{"formula": "cubic AgCuI2", "sg": "F-43m", "xc": "r2SCAN+D4", "holes' least distance to the next band, among the states near their edge [eV]": 0.00, "hole mass in the lightest direction [mₑ]": 0.99, "hole mass in the heaviest direction [mₑ]": 0.99, "holes' distance to the next band at their edge [eV]": 0.00, "greatest mass of either carrier in any direction [mₑ]": 0.99, "greater of the two carriers' density-of-states masses [mₑ]": 2.69}